Simulation summary

formula	space group	theory	unit cell volume (12 atoms) [Å³]
ordered Sn0.5Ge0.5Pb2	Cm, No. 8	AM05	453.3